When Y3PBi2 in P-3m1 is calculated with HSE, the calculated band gap is 0.00 eV. When Be4CdTe5 in I-4m2 is calculated with evGW0, the calculated band gap is 3.01 eV. When C8H8AgF3N4O3S in P-1 is calculated with HSE, the calculated band gap is 3.68 eV. We ran r²SCAN on Fe7Y2 in R-3m and found that its calculated band gap is 0.00 eV.